Simulation summary

r2SCAN gives Ti2Ni2GaSb (No. 122) (absolute temperature 300 K) a phonon frequency below which 50% of the heat is carried for a grain size of 100 nm of 91 cm-1 and a phonon frequency below which 90% of the heat is carried for a grain size of 100 nm of 162 cm-1.

r2SCAN+rVV10 gives RbTlMgCl6 (No. 149) an atomic volume of 30.1 Å3/atom.